Calculated properties

crystal & symmetry & theory & cell volume per atom [Å³ per atom] \\
\hline
BaSrCuGa & R3m & PBEsol & 33.9 \\